Calculated properties

- TaNiS5 (Cmcm): r²SCAN+rVV10 E above hull 83 meV/atom, cohesive energy of the solid 4.75 eV per atom, DOS at EF 0.21 per eV per atom, unenhanced Sommerfeld coefficient γ 3.50 mJ/(mol K²), mass density 5.13 g/cm3, ΔHf (incl. SOC) -0.662 eV per atom
- CeNi2Al5 (Immm): DFT (r2SCAN) E above hull 0.0 meV/atom, cohesive energy of the solid 4.52 eV per atom, DOS at EF 0.38 per eV per atom, unenhanced Sommerfeld coefficient γ 7.12 mJ/(mol K²), mass density 4.90 g/cm3
- Li5Zr3S8 (R-3m): DFT (r2SCAN) E above hull 15 meV/atom, cohesive energy of the solid 4.76 eV per atom, DOS at EF 0.28 per eV per atom, unenhanced Sommerfeld coefficient γ 10.4 mJ/(mol K²), mass density 3.30 g/cm3
- Ac3N3Br (R-3): r²SCAN+rVV10 E above hull 95 meV/atom, cohesive energy of the solid 5.37 eV per atom, DOS at EF 0.31 per eV per atom, unenhanced Sommerfeld coefficient γ 5.18 mJ/(mol K²), mass density 7.22 g/cm3, ΔHf (incl. SOC) -1.468 eV per atom
- Sc12Co6Zn (Im-3): DFT (r2SCAN) E above hull 77 meV/atom, cohesive energy of the solid 4.27 eV per atom, DOS at EF 0.91 per eV per atom, unenhanced Sommerfeld coefficient γ 40.5 mJ/(mol K²), mass density 4.46 g/cm3
- Sr2Al2Ge3 (C2/m): DFT (r2SCAN) E above hull 29 meV/atom, cohesive energy of the solid 3.73 eV per atom, DOS at EF 0.33 per eV per atom, unenhanced Sommerfeld coefficient γ 5.53 mJ/(mol K²), mass density 4.23 g/cm3
- TmScIn2Te4 (P2/m): r²SCAN+rVV10 (remark: 4f levels left out) E above hull 26 meV/atom, DOS at EF 0.07 per eV per atom, unenhanced Sommerfeld coefficient γ 1.36 mJ/(mol K²), mass density 6.34 g/cm3, ΔHf (incl. SOC) -1.031 eV per atom
- Li4Zn2GeSi (P-6m2): DFT (r2SCAN) E above hull 0.0 meV/atom, cohesive energy of the solid 2.58 eV per atom, DOS at EF 0.08 per eV per atom, unenhanced Sommerfeld coefficient γ 1.60 mJ/(mol K²), mass density 3.39 g/cm3